Q: What does r²SCAN+rVV10 give for Zr4PTe5 (C2/m)?
A: The real dielectric function ε_1(633 nm) is 2.6 and the absorptive part ε_2 of the complex permittivity for 633 nm light is 18.